Computed values

Crystal; Space group; Method; Basal-plane ρe-ph at 300 K [μΩ-cm]; Phonon-induced electrical resistivity in the c direction at 300 K [μΩ-cm]; λep; Electronic mean free path at T = 300 K [nm]
Nb5Ru; P4/mmm; r²SCAN; 11.07; 21.99; 0.506; 6.795